{"formula": "AlB2-type VB2", "sg": "P6/mmm", "xc": "PBE", "unit cell volume [Å³]": 23.51, "number of atoms in the cell": 3, "volume per atom [Å³]": 7.837}
{"formula": "Hf4 Se10 Zr1", "sg": "P-3m1, trigonal", "xc": "MACE-MPA-0+D3(BJ) (machine-learned potential)", "cell volume V [Å³]": 360.5, "number of formula units Z": 1}